First-principles data

Calculations on monoclinic Sr2In2Ga [No. 12] with r²SCAN yield an In 5s orbital occupancy per atom of 1.3, a centroid of the occupied In 5s PDOS (EF = 0) of -5.31 eV, an In 5p orbital occupancy per atom of 2.6, a centroid of the occupied In 5p PDOS (EF = 0) of -1.75 eV, a Ga 4s orbital occupancy per atom of 1.2 and a centroid of the occupied Ga 4s PDOS (EF = 0) of -6.23 eV.
With r²SCAN, we obtain for La3Ni2Ga4 [C2/m] a La 5d orbital occupancy per atom of 2.2, a centroid of the occupied La 5d PDOS (EF = 0) of -2.05 eV, a La 4f orbital occupancy per atom of 0.2, a centroid of the occupied La 4f PDOS (EF = 0) of -1.35 eV, a Ni 3d orbital occupancy per atom of 8.8 and a centroid of the occupied Ni 3d PDOS (EF = 0) of -1.84 eV.